Simulation summary

formula & symmetry & method & highest longitudinal-optic (LO) polar mode frequency [cm-1] \\
\hline
Y$_{13}$Lu$_{3}$O$_{24}$ & C2, No. 5 & r²SCAN & 622 \\
ZnSc2O4 & Fd-3m & r²SCAN & 674 \\